When CuLa2O4 (Cmce, #64) is calculated with PBEsol+U, the frequency of the strongest IR mode is 214 cm-1, the absolute infrared intensity of the most intense band is 1918 km/mol, the total infrared absorption intensity is 5922 km/mol and the highest polar LO phonon frequency is 690 cm-1.
When Ag2Cl8NaTh (P2/m, #10) is calculated with r²SCAN+rVV10, the abs(m_spin) on Ag (SOC) is 0.22 μ_B.
We ran r²SCAN on Sn 3d in Rh2Sn (Pnma, #62) (reference: white tin, in space group 141) and found that its binding energy with respect to EF is 484.88 eV, its ΔBE is -0.02 eV, its core-level shift excluding final-state screening is -0.34 eV and its relaxation contribution to the binding energy shift is 0.31 eV.
We ran r²SCAN+rVV10 on MgMnSe2 (Pna2_1, #33) and found that its calculated smallest direct gap is 2.95 eV.
When Sc2Si4O11 (P-1) (-1.6% uniaxial strain along [100]) is calculated with r²SCAN+D3(BJ) (remark: doubtful), the hole effective mass mh* harmonically averaged over directions is 5.522 m₀.
When TiRuNiAl (P4mm) is calculated with PET-OMAD-S (machine-learned potential) (remark: without LO-TO splitting), the highest Γ-point phonon frequency is 409 cm-1.
We ran r²SCAN on La3Tl (Pm-3m, #221) and found that its magnetic Curie temperature is 107 K, its magnetic ordering temperature in the mean-field approximation is 148 K, its Weiss temperature θW is 148 K and its spin-wave bandwidth is 395 meV.
When Hf2Ni9Te (P4/mmm, #123) is calculated with r²SCAN, the 5p-projected electron count per Te site in the occupied bands is 4.3 and the occupied Te 5p band center relative to the Fermi level is -6.06 eV.
When Ba2MnO6V (Fm-3m, #225) (pressure: 10 GPa) is calculated with r²SCAN (remark: doubtful), the net magnetization is 0.21 Bohr magnetons per atom.
We ran r²SCAN+rVV10 shifted to the HSE06 gap on C7H7NO6Zn (C2/c, #15) and found that its long-wavelength limit of the optical refractive index n∞ is 1.72, its high-frequency dielectric constant is 2.97, its refractive index at 589 nm is 1.75, its long-wavelength refractive-index anisotropy is 0.317, its optical birefringence at 589 nm is 0.343 and its reciprocal dispersive power is 33.
We ran HSE on S_N-C_N in AlN and found that its E_bind (isolated defects minus complex) for EF = Ev + Eg/2 is 0.58 eV, its E_bind (isolated defects minus complex) for n-type limit, EF = Ec is 0.28 eV and its E_bind (isolated defects minus complex) for neutral pair from neutral constituents is 4.19 eV.
When Bi3CaO13P3 (P2_1/m, #11) is calculated with r²SCAN, the heat of formation is -2.17 eV/atom.
When BBiSc3 (Pm-3m, #221) is calculated with r²SCAN, the DOS(EF) (with SOC) is 0.56 per eV per atom.
When Bi12MnO20 (C2, #5) is calculated with r²SCAN+U, the minimum manganese–oxygen bond distance d_min is 1.75 angstrom and the minimum bismuth–oxygen bond distance d_min is 2.07 angstrom.
We ran r²SCAN on amorphous Si85Ge9Al6 oxide (remark: a learned potential made the glass) and found that its static dielectric constant is 4.020.
When AsCa4I2Sb (P2/m, #10) is calculated with r²SCAN+rVV10, the energy above hull (E_hull) is 19 meV per atom, the cohesive energy Ec is 3.76 eV/atom, the ρ_calc is 3.93 g/cm^3 and the ΔEf with SOC is -1.548 eV/atom.
When ordered Cd2Sn0.5Ge0.5O4 (C2/m, #12) (biaxially strained by +1% in the (010) plane) is calculated with r²SCAN, the lowest zone-centre optic mode frequency (negative when imaginary) is 59.59 cm-1.
When GaScTa (P4/nmm, #129) is calculated with r²SCAN, the color coordinate L* is 79, the a* value is 1, the b* coordinate in CIELAB colour space is 6 and the CIELAB chroma C* is 7.
We ran r²SCAN on Al4TiO8 (C2/m) (at 600 K) and found that its lattice component of thermal conductivity (κl) is 8.9 W/(m·K), its monoisotopic lattice thermal conductivity is 8.9 W/(m·K), its polycrystalline lattice thermal conductivity (100 nm grain size) is 7.2 W/(m·K), its lattice component of thermal diffusivity is 2.5 mm²/s, its CV is 3.61 MJ/(m³ K) and its anharmonic phonon line width in % of frequency (heat-capacity-weighted average) is 3.1.
We ran r²SCAN+rVV10 on amorphous Ge0.5Te0.21Se0.29 (remark: a learned potential made the glass; this method failed its lab check; its conductivities tend to be low) and found that its 600 K thermal conductivity by the Allen-Feldman (AF) method is 0.187 W/(m·K).
We ran HSE06 + spin-orbit coupling on n-type carriers in γ-MnP4 and found that its S at carrier concentration 1e+18 cm⁻³ and T = 900 K is -770 μV K⁻¹, its S at carrier concentration 1e+19 cm⁻³ and T = 900 K is -572 μV K⁻¹, its S at carrier concentration 1e+20 cm⁻³ and T = 900 K is -373 μV K⁻¹ and its S at carrier concentration 1e+21 cm⁻³ and T = 900 K is -176 μV K⁻¹.
When AuCoCuNi2 (P4mm, #99) (biaxially strained by -0.8% in the (001) plane) is calculated with HSE (remark: doubtful: the cell isn't fully relaxed), the volume is 13.2 A^3/atom.
We ran r²SCAN+rVV10 shifted to the HSE06 gap on C2H18F6N8O2Si (P-1, #2) and found that its 589 nm refractive index along an indicatrix axis inclined at 11° to b is 1.43, its refractive index at 31° from [001] at a wavelength of 589 nm is 1.55 and its refractive index at 589 nm in a direction 23° from the a axis is 1.56.
When α-Cl2Pd (Pnnm, #58) is calculated with r²SCAN+rVV10, the mean net atomic charge of Pd from Bader analysis is 0.69 e and the mean net atomic charge of Cl from Bader analysis is -0.35 e.
We ran r²SCAN with HSE06 band edges on a V_Mo center in scheelite-type MoO4Sr and found that its zero-phonon line energy E_ZPL for capture of a hole by the defect with charge -1 is 3.09 eV, its relaxation energy E_rel (hole capture, initial charge -1) is 1.74 eV, its peak photon energy emitted if hole capture by the -1 charge state is radiative is 1.36 eV and its emission FWHM at 300 K for hole capture in charge state -1 is 0.75 eV.
We ran PBEsol+SOC on Ca2O6PtRu (C2/m, #12) and found that its average DOS within approximately ±0.4 eV of the Fermi level is 0.315 states/eV per atom, its maximum local spin moment is 1.230 μ_B and its magnitude of the largest atomic orbital magnetic moment is 0.119 μ_B.
We ran TASK on C2H12Ga2N2 (P2_1/c, #14) and found that its calculated Eg^dir is 6.709 eV.
We ran r²SCAN on TlZnRuF6 (Imma) and found that its energy separation to the next valence band of the same spin is 0.20 eV.
When the La0.5Bi0.5Al0.75In0.25O3/Ag0.5K0.5SbO3 heterojunction on a (001) Ag0.5K0.5SbO3 substrate is calculated with a dielectric-dependent hybrid + spin-orbit coupling, the VBO (La0.5Bi0.5Al0.75In0.25O3 − Ag0.5K0.5SbO3) is 0.075 eV, the calculated band gap Eg of La0.5Bi0.5Al0.75In0.25O3 is 4.160 eV and the calculated band gap Eg of Ag0.5K0.5SbO3 is 1.126 eV.
We ran r²SCAN on PaPdS3 (P2_1/c, #14) and found that its volume is 22.3 A^3/atom.
When SrMgCu2 (R-3m) is calculated with HSE, the heat of formation is -0.08 eV/atom.
When Pt2SnSr2 (Immm, #71) is calculated with HSE (remark: doubtful: it includes the strain energy of another functional's geometry), the heat of formation is -0.92 eV/atom.